Simulation summary

According to rev-vdW-DF2, Cl4OTlW (C2/m, #12) (remark: doubtful: the cells may be in different spin or electronic states, so their differences needn't come from the stated change) has a volume of the conventional unit cell of 323.7 Å³ and a number of formula units Z of 2.
At the r²SCAN level, Ge2NpPd2 (I4/mmm, #139) shows a volume of the conventional unit cell of 186.7 Å³ and a number of formula units Z of 2.
At the PET-MAD-S 1.6 (machine-learned potential) level, Bi2PdY6 (P-62m, #189) shows a volume of the conventional unit cell of 255.2 Å³ and a number of formula units Z of 1.
At the GGA-PBEsol level, AsGa2In4P3Sb2 (P1, #1) shows a volume of the conventional unit cell (Z = 1) of 320.2 Å³ and a volume per atom of 26.68 Å³.
According to BEEF-vdW, C15 Fe2Y has a volume of the conventional unit cell of 397.2 Å³, a number of atoms in the cell of 24 and a volume per atom of 16.55 Å³.
According to HSE, GaInN4Y2 (Amm2, #38) has a volume of the conventional unit cell of 250.7 Å³ and a number of atoms in the cell of 16.
At the GGA-PBE level, τ-boride B6Co21Mo2 shows a volume of the conventional unit cell (116 atoms) of 1138 Å³.
At the SevenNet-l3i5 (machine-learned potential) level, Ag2Ge3HgYb3 (Cm, #8) shows a volume of the conventional unit cell (36 atoms) of 791.6 Å³.
At the PBE+D3(BJ) level, AlAs6B5 (P-6m2, #187) shows a volume of the conventional unit cell of 229.8 Å³ and a number of atoms in the cell of 12.
At the r²SCAN level, Ge2In2O7 (Fd-3m, #227) shows a volume of the conventional unit cell of 924.0 Å³ and a number of atoms in the cell of 88.
According to DFT-LDA, NaCl-type LaSb has a volume of the conventional unit cell of 263.8 Å³ and a number of atoms in the cell of 8.
At the N12 level, Au2PdSn4 (R-3m, #166) shows a volume of the conventional unit cell (hexagonal axes, 21 atoms) of 479.6 Å³.